Ge₂O₃F₂ in P1̄ | r²SCAN | isochoric specific heat at 298 K 0.546 J/(g K)
MgScZr₂ in P4mm | LAK | density of states within about 0.2 eV of the Fermi level 1.132 states/eV per atom | mean Fermi velocity 2.000 10⁵ m/s
Hf₂FePdCu₂Al₂ in P4̄m2 | r²SCAN | mean Bader basin volume (Hf) 13.5 Å³ | mean Bader basin volume (Fe) 17.9 Å³ | mean Bader basin volume (Pd) 22.0 Å³ | mean Bader basin volume (Cu) 16.2 Å³ | mean Bader basin volume (Al) 10.4 Å³
NaCuBrI in P3m1 | GW (G0W0 from HSE06) | calculated band gap 3.35 eV
HfSnPtS₆, Sb_Pt in a sheet, 1 of 4 replaced | GGA-PBEsol (remark: doubtful) | work function 5.71 eV
Li₂MgSiTe₄ in I4̄2m | HSE | calculated band gap 2.28 eV
Sc₃Pd₂Al₃ in P6̄2m | r²SCAN | width of hyperbolic range 0.00 eV | mean interband ε2 from 800 to 2500 nm 44
VMnCo₄Ga₂ in R3̄m, R3̄m ordered phase, 50% dissimilar pairs | PET-OMat-S (machine-learned potential) | volume 11.9 Å³ per atom
SrBeI₄ in I4₁/a | r²SCAN+rVV10 | lattice thermal conductivity along a at 300 K by the Boltzmann equation in r2SCAN 0.84 W/(m K) | lattice thermal conductivity along b at 300 K by the Boltzmann equation in r2SCAN 0.84 W/(m K) | lattice thermal conductivity along c at 300 K by the Boltzmann equation in r2SCAN 0.42 W/(m K) | free path beyond which half of the heat is carried at 300 K by the Boltzmann equation in r2SCAN 6.1 nm | mean lattice thermal conductivity with one isotope of each element at 300 K by the Boltzmann equation in r2SCAN 0.70 W/(m K) | share of the heat-carrying phonons' scattering that is by four-phonon collisions at 300 K by the Boltzmann equation in r2SCAN 10.5 %
C₈H₁₀O₄ in P1̄ | r²SCAN+rVV10 | hole mass (at 14° from the normal to the bc plane) 2.4 m_e | hole mass (at 9° from [01−1]) 6.7 m_e | hole mass (at 11° from [011]) 14 m_e
Ti₄AgSiN₂ in P6̄m2 | r²SCAN | energy of formation -1.17 eV per atom
Bi₃In₅S₁₂ in C2/m, V_Bi, 4i position, fractional coordinates 0.45, 0, 0.29 | HSE (remark: further charges may be stable) | transition level above valence band (+1/-3) 0.98 eV | transition level below conduction band (+1/-3) 1.10 eV
Ba₃Mn₂O₃S₄ in P6₃ | PBEsol+DMFT | largest lasting moment of a d shell in the paramagnet 4.021 μB | largest instantaneous moment of a d shell 4.151 μB
Sc₅ZnIn₄ in P4/mmm | r²SCAN (remark: metallic, and in good metals electrons carry most of the heat) | bulk over shear modulus 2.28 | longitudinal sound speed 4.50 km/s | transverse sound speed 2.37 km/s | mean sound speed 2.65 km/s | Debye temperature 283 K | minimum lattice thermal conductivity 0.66 W/(m K)
TiV2O7 in Pa-3 | r²SCAN+U+rVV10 | density 2.80 g/cm³ | energy above competing phases 14 meV/atom
PtSbSe in Pmn2₁ | PET-MAD-S 1.6 (machine-learned potential) | lowest optical phonon at the zone centre (negative if imaginary) 57.12 cm⁻¹
Zr6NiBi2 in P-62m | r²SCAN | electrons per atom (filled shells, Bi 6p) 3.6 | band centre from the Fermi level (filled shells, Bi 6p) -3.51 eV
TaNiGe in Pnma, neutral Ta vacancy, Ta-rich | r²SCAN | unrelaxed formation energy 2.45 eV | change of net moment 0.0 μB
Ti₄Ge₂CO in P3̄m1 | r²SCAN | interband ε2 (0.5 eV) 54 | interband ε2 (0.75 eV) 48 | interband ε2 (1 eV) 57 | interband ε2 (1.25 eV) 31 | interband ε2 (1.5 eV) 26 | interband ε2 (2 eV) 19
rutile-type NiF₂ | r²SCAN | calculated band gap 2.96 eV [experiment: band gap = 9.0 eV]
HfZr₃O₈ in P1 | r²SCAN | percent change of axes for 1 percent of volume (a) 0.29 | percent change of axes for 1 percent of volume (b) 0.35 | percent change of axes for 1 percent of volume (c) 0.37
Mo, dilute limit of S doping | r²SCAN (remark: it replaces Mo) | heat of solution from its element 1.24 eV | heat of solution at saturation 2.70 eV | change of volume -3.9 Å³ per solute atom | strongest binding with a neighbouring vacancy 0.80 eV
KLiSe in P6̄m2 | QSGW | calculated smallest direct gap 4.610 eV
GaN, S_N–Zn_Ga center | HSE | net spin moment (charge 0) 0 μB